First-principles data

C₂₄H₂₆N₄Ni₂O₁₆ in P1̄ was studied in r²SCAN+rVV10, where its stiffness coefficient c24 equals 2.2 GPa, its stiffness coefficient c25 equals 2.9 GPa, its stiffness coefficient c26 equals -2.7 GPa, its stiffness coefficient c34 equals -1.2 GPa, its stiffness coefficient c35 equals 4.7 GPa and its stiffness coefficient c36 equals -2.3 GPa.

Within r²SCAN+rVV10, C2H8MnN10 in P21 is found to have a calculated band gap of the nonpolar reference structure of 2.83 eV.

Within GGA-PBEsol, AlMo in C2/m is found to have a Debye temperature from elastic wave velocities of 451.1 K.

ZrSi₂O₆ in C2/c was studied in r²SCAN with the gap of HSE06, with independent particles, where its maximum principal long-wavelength index of refraction equals 1.70 and its E_0 (Wemple-DiDomenico model) equals 11.2 eV.

Within r²SCAN, the vacancy–Te complex (V_As–Te_As) in AlAs (remark: Te_As–v_As can rearrange into a lower defect) is found to have a metastable ε(+2/+1) − E_v of 0.73 eV and a metastable ε(+1/0) − E_v of 0.73 eV.

Within PBE0, the B–B complex (B_Be–B_Be) in alpha-BeO (remark: B_Be–B_Be(-6) has rearranged away from the named sites; some electrons of B_Be–B_Be(-6) may be the host's own; B_Be–B_Be(-6) may not be converged) is found to have a pairing energy (energy released on pairing) for B_Be⁻³ + B_Be⁻³ → (B_Be–B_Be)⁻⁶ of 1.41 eV.

Within r²SCAN, Mg2NiCr3S8 in R-3m (remark: without LO-TO splitting) is found to have a highest-frequency Γ mode without LO–TO splitting of 395 cm^-1.

TiSiC₂ in R3m was studied in rSCAN, where its formation energy from the elements equals -0.23 eV per atom.

BaLaZnRuO₆ in P1 was studied in r²SCAN, where its incompressibility equals 151 GPa.

Within DFT-LDA, Ta₄C₂PS in P6̄m2 (remark: doubtful: it includes the strain energy of another functional's geometry) is found to have a formation energy from the elements of -0.89 eV per atom.

a film of cubic CdS(110) on As₂Se₃(010) was studied in r²SCAN+rVV10, where its ideal work of separation equals 0.370 J/m², its shortest nearest-neighbor distance across the interface equals 3.26 Å and its interface dipole equals 0.455 eV.

Pb₂CoWO₆ in C2/m was studied in r²SCAN+U, where its magnetic moment equals 0.00 Bohr magnetons per atom.

The (001) surface plane of NiPt₃Si₄ in P2₁/m (NSP calculation) was studied in r²SCAN, where its γ_surf equals 1.38 J/m².

RbHgAuS₂ in Cmme was studied in r²SCAN, where its electron effective mass m* equals 0.46 m0.

HfTiGe2O8 in I-4m2 was studied in r²SCAN shifted to the HSE06 gap, where its RI (long-wavelength limit) equals 2.07, its ion-clamped dielectric constant equals 4.28, its real part of the complex refractive index at 589 nm equals 2.12, its long-wavelength Δn equals 0.080, its birefringence at 589 nm equals 0.082 and its ν_d equals 28.

Within r²SCAN, BaIrAgGe in P4/nmm is found to have a zz component of the Ge electric-field-gradient tensor in its principal axis system of -2.18 ×10²¹ V/m², an EFG asymmetry (Ge) of 0.00, an unsigned quadrupole coupling constant (QCC) of Ge of 10.3 MHz and a highest-frequency Ge NQR line of 1.72 MHz.

Fm-3m CeO2(111) on P63mc GaN(0001)A was studied in r²SCAN+rVV10, where its ideal work of separation equals 1.93 J/m², its shortest nearest-neighbor distance across the interface equals 1.89 Å and its interface dipole equals -0.832 eV.

Within r²SCAN with HSE06 band edges, O on N's site in MgGa2GeN4 in I-42m (in the growth that favours it most) is found to have a defect formation energy at mid-gap of 1.30 eV.

Within r²SCAN+U, the (011̄2) surface plane of RbK₂GdV₂O₈ in P3̄m1 is found to have a γ_surf of 0.52 J/m².

Within r²SCAN+rVV10 with HSE06 band edges, H in an interstitial position in L-SbOF is found to have an ε(+1/-1) − E_v of 2.45 eV and an E_c − ε(+1/-1) of 1.73 eV.

Within r²SCAN+rVV10, 80SnO₂–12SiO₂–8ZnO glass (mol%) (remark: a learned potential made the glass) is found to have a Cahill minimum lattice thermal conductivity at 300 K of 0.96 W/(m K), a high-temperature amorphous limit of thermal conductivity (Cahill–Pohl) of 1.1 W/(m K), a longitudinal acoustic velocity of 5.15 km/s and a transverse sound speed c_T of 2.70 km/s.

Sn2Ta2O7 in Fd-3m was studied in revPBE+D3, where its calculated bandgap energy equals 1.49 eV.

Within r²SCAN with HSE06 band edges, O vacancy in Ba2Sn3O8 in C2/m (site 8j at 0.09 0.22 0.89, in the growth that favours it most) (remark: further charges may be stable) is found to have a defect formation energy at mid-gap of 0.49 eV.

Within r²SCAN, AgBi₂ScS₅ in Cmc2₁ is found to have a B/G ratio of 2.84, a longitudinal wave velocity of 3.10 km/s, a v_t of 1.52 km/s, a mean sound velocity v_m of 1.70 km/s, a Debye temperature θ_D of 176 K and a minimum phonon thermal conductivity of 0.41 W/(m K).